{"formula": "Nb2PtSe2S4", "sg": "No. 12", "xc": "r2SCAN+rVV10", "layer spacing in the crystal [Å]": 6.00, "shortest contact between layers [Å]": 3.47}
{"formula": "MnFeSe2", "sg": "No. 115", "xc": "r2SCAN+rVV10", "layer spacing in the crystal [Å]": 5.51, "shortest contact between layers [Å]": 3.81}